First-principles data

We ran PET-OMat-S (machine-learned potential) on hexagonal Fe3HoZn2 (P6/mmm, No. 191) and found that its bulk modulus is 92 GPa.
We ran r2SCAN+U on trigonal F9Ni2Rb3Zn (P-3m1, No. 164) and found that its elastic constant C11 is 145 GPa, its elastic constant C12 is 54.9 GPa, its elastic constant C13 is 55.2 GPa, its elastic constant C33 is 144 GPa, its elastic constant C44 is 45.1 GPa and its elastic constant C14 is -0.3 GPa.